DFT results

crystal	space group	theory	result	expt.
orthorhombic F4MnPd	Pnc2	r2SCAN+U	D_calc 4.92 g/cm3; energy relative to competing phases 23 meV per atom	-
alpha-NaO3V	-	r2SCAN	D_calc 2.92 g/cm3; energy relative to competing phases -63 meV per atom; crystal binding energy relative to isolated atoms 5.36 eV/atom	density 2.91 g/cm³ (α, monoclinic, single crystal, directly measured)
KNbOBr4	C2	optB86b-vdW	D_calc 4.09 g/cm3	-
tetragonal Mn2O7Sr3	I4/mmm	r2SCAN	D_calc 5.59 g/cm3; energy relative to competing phases 9 meV per atom; crystal binding energy relative to isolated atoms 5.35 eV/atom	-
tetragonal AlBe2LiO4	I-4	r2SCAN	D_calc 2.95 g/cm3; energy relative to competing phases 74 meV per atom; crystal binding energy relative to isolated atoms 5.90 eV/atom	-
orthorhombic GeMnNi	Pnma	r2SCAN	D_calc 7.83 g/cm3; crystal binding energy relative to isolated atoms 4.24 eV/atom; total DOS at the Fermi energy 0.45 per eV per atom	-
paramelaconite (Cu4O3)	-	r2SCAN+rVV10	D_calc 6.13 g/cm3; energy relative to competing phases 25 meV per atom; crystal binding energy relative to isolated atoms 4.24 eV/atom	density 6.04 g/cm³ (paramelaconite, tetragonal)
CuAuO2	C2/m	r2SCAN	D_calc 9.57 g/cm3; energy relative to competing phases 24 meV per atom; crystal binding energy relative to isolated atoms 3.71 eV/atom; total DOS at the Fermi energy 0.47 per eV per atom	-
cubic CrCs2CuF6	Fm-3m	r2SCAN+U	D_calc 5.25 g/cm3	-
Tl2O	P-4m2	rev-vdW-DF2	D_calc 9.11 g/cm3; total DOS at the Fermi energy 0.074 per eV per atom	Tl2O (R-3m): density 10.45 g/cm³
tetragonal AsMn2NaS	I4mm	r2SCAN	D_calc 3.71 g/cm3; energy relative to competing phases 39 meV per atom; crystal binding energy relative to isolated atoms 3.49 eV/atom	-
tetragonal Co7Ga2Ge2Nb4	P-42_1m	r2SCAN	D_calc 8.81 g/cm3; energy relative to competing phases 90 meV per atom; crystal binding energy relative to isolated atoms 5.12 eV/atom; total DOS at the Fermi energy 0.15 per eV per atom	-
orthorhombic CaF3Li	Pnma	r2SCAN	D_calc 3.20 g/cm3; energy relative to competing phases 31 meV per atom; crystal binding energy relative to isolated atoms 5.04 eV/atom	-
tetragonal FPRaZn	P4/nmm	r2SCAN	D_calc 6.55 g/cm3; energy relative to competing phases -15 meV per atom; crystal binding energy relative to isolated atoms 3.82 eV/atom	-
tetragonal Cl6CuNiTl2	P4/mmm	r2SCAN+U	D_calc 5.47 g/cm3; total DOS at the Fermi energy 0.172 per eV per atom	-
monoclinic NaNi2O4	P2/m	r2SCAN	D_calc 4.47 g/cm3; crystal binding energy relative to isolated atoms 4.36 eV/atom	-